Formula & Symmetry & Case & measured & Functional & Remark & Result \\
\hline
BaNiTe2O8 & R-3 & - & - & PBE0 & - & onset energy of strong light absorption (abs. coeff. 10/μm) 4.801 eV; optical reflectivity at a wavelength of 589 nm 9.775 %; RI at 589 nm 1.910; imaginary refractive index (589 nm) 0.000; RI at 193 nm 2.055; imaginary refractive index (193 nm) 0.557 \\
CaBiBO$_4$ & C2/m & - & - & SevenNet-l3i5 (machine-learned potential) & - & lowest zone-centre optic mode frequency (negative when imaginary) -29.44 1/cm \\
LaScCu4 & P6/mmm & - & - & r²SCAN & - & V/N 18.0 Å3/atom \\
Y$_6$CuS$_5$ & C2/m & - & - & r²SCAN & - & shear modulus 52.6 GPa; Young's modulus (Y) 131 GPa; Poisson's ratio 0.25; density 4.86 g cm⁻³; bulk modulus B 86.0 GPa; A$_U$ 0.77 \\
RbKS & Pnma & - & - & r²SCAN+rVV10 & - & Rb phonon band center 67 1/cm; K phonon band center 126 1/cm; S phonon band center 155 1/cm \\
Ag2Ga2TeSe3 & C2 & Ag vacancy, in the growth that favours it most & - & r²SCAN+rVV10 with HSE06 band edges & - & E$_{form}$ at the VBM (q = 0) 0.78 eV; E$_{form}$ at the VBM (q = -1) 0.82 eV \\
Nb$_2$RhPd$_6$ & C2/m & - & - & r²SCAN & - & absorption cross section per unit volume of a small sphere in water from 400 to 700 nm 9.0 μm²/μm³; absorption cross section per unit volume of a small sphere in water from 700 to 1350 nm 3.5 μm²/μm³ \\
Mg$_3$Sb$_2$ & P-3m1 & uniaxial [0001] strain of +1.5%, laterally clamped & unstrained Mg3Sb2 (P-3m1): band gap 0.8 eV & HSE06 & - & theoretical bandgap energy 0.62 eV \\
Sr$_3$CaMn$_2$O$_8$(001) surface & P4mm & top layer O, then Sr, MnO$_2$ and Sr, from the bulk band edges & - & HSE06 & - & surface ionization potential 4.53 eV \\
Ag$_2$SO$_4$ & I-42m & - & - & r²SCAN & - & Kurtz–Perry effective second-harmonic generation coefficient d$_{KP}$ 0.46 pm/V; d$_{max}$ for E(2ω) ∥ E(ω) 0.62 pm/V; Miller coefficient 0.048 pm/V \\
NbMo7 & P4/mmm & +1.2% shear strain between [100] and [001] & - & optB88-vdW & - & N(E) within ~0.2 eV of E$_F$ 0.558 states/eV per atom \\
Ti$_3$ICl$_7$ & Cm & - & - & r²SCAN+U+rVV10 & - & absolute difference between majority- and minority-spin VBM energies 0.90 eV; width of the fully spin-polarized energy window above the CBM 0.01 eV \\
Pd$_2$Cu$_5$Be$_5$ & P4/mmm & - & - & r²SCAN & - & density 7.64 g cm⁻³; energy relative to competing phases 24 meV atom⁻¹; E$_{coh}$ 4.11 eV per atom; total density of states (TDOS) at E$_F$ 0.30 per eV per atom \\
Y$_3$Ga & I-4 & - & - & r²SCAN & - & V/N 28.8 Å3/atom \\
KBaSeBr & P4/mmm & - & - & HSE06 & - & theoretical bandgap energy 3.18 eV \\
amorphous Ni40Pd40P20 & - & - & - & r²SCAN & a learned potential made the glass & KG electrical resistivity at 300 K 125 μΩ-cm \\
La$_2$Cu$_2$Sn & Cmmm & - & - & r²SCAN & - & B$_0$ 64 GPa \\
BaSbF7 & P-1 & - & - & HSE06 & - & electronic contribution to the dielectric constant 2.19; n 1.48; birefringence 0.023; sub-bandgap reflectance 0.037; electronic contribution to the polarizability 9.03 Å³ per formula unit \\
SrNiAuCd & R3m & - & - & HISS & - & V/N 23.7 Å3/atom \\
ordered AuI$_{0.75}$Cl$_{0.25}$ & Cmm2 & - & - & r²SCAN+rVV10 & - & in-plane electron effective mass 0.70 mₑ; electron DOS mass m$_{de}$ 0.93 mₑ; effective density of states in the conduction band at 300 K 2.3e+19 per cm³; E$_{CB2}$ − E$_{CB1}$ 0.41 eV; effective mass (holes) 0.61 mₑ; in-plane hole mass 0.41 mₑ \\
SnAs & P63/mmc & (10-10) surface, 3.4 Å film & - & PBEsol & doubtful & electron work function 4.62 eV \\
ordered Si$_{0.5}$Ge$_{0.5}$ & R-3m & +1% (11-20) biaxial strain & - & GFN1-xTB (tight binding) & - & lowest zone-centre optic mode frequency (negative when imaginary) 49.37 1/cm \\
spodiosite-type Ca$_2$CrO$_4$Cl & - & - & - & r²SCAN+U & - & hole effective mass along [010] 15 mₑ; hole eff. mass (c direction) 28 mₑ; hole effective mass along [100] 31 mₑ \\
InNbO$_4$ & C2/m & - & - & r²SCAN & - & electron DOS mass m$_{de}$ 6.4 mₑ; effective density of states in the conduction band at 300 K 4.1e+20 per cm³; E$_{CB2}$ − E$_{CB1}$ 0.26 eV; effective mass (holes) 3.0 mₑ; hole density-of-states effective mass 5.9 mₑ; N$_V$ (300 K) 3.6e+20 per cm³ \\
RhAu$_2$Zn$_4$ & I4/mmm & - & - & r²SCAN & - & ε$_2$ at 0.5 eV excluding the intraband (Drude) term 94; ε$_2$ at 0.75 eV excluding the intraband (Drude) term 41; ε$_2$ at 1 eV excluding the intraband (Drude) term 24; ε$_2$ at 1.25 eV excluding the intraband (Drude) term 14; ε$_2$ at 1.5 eV excluding the intraband (Drude) term 11; ε$_2$ at 2 eV excluding the intraband (Drude) term 6.7 \\
BiAlAsO6 & P-31c & - & - & r²SCAN & - & V/N 11.0 Å3/atom \\
HfRhCo4 & F-43m & on the lattice of NbRhCo4 & - & HSE06 & - & theoretical bandgap energy 0.00 eV \\
Ag$_2$MnAlTe$_4$ & I-4 & - & - & HSE06 & - & theoretical bandgap energy 0.00 eV \\
NbBO$_4$ (110) with a CoPt (101) overlayer & - & - & - & r²SCAN+rVV10 with HSE06 band edges & this method failed a lab check: a barrier's change between two metals on one substrate & φ$_{Bn}$ 0.79 eV; φ$_{Bp}$ 3.51 eV \\
KMg4As3 & P4/mmm & - & - & AM05 & - & V/N 25.7 Å3/atom \\
Ac$_2$MgIrO$_6$ & P2$_1$/c & - & - & HSE06 & - & theoretical bandgap energy 1.24 eV \\
AgGeSbO$_5$ & C2/c & at T = 300 K & - & r²SCAN & - & size of cubic forces relative to harmonic forces in per cent for classical thermal motion 15; four-phonon percentage of the total scattering rate of heat-carrying phonons 16; percentage contribution of tunneling to thermal conductivity 14 \\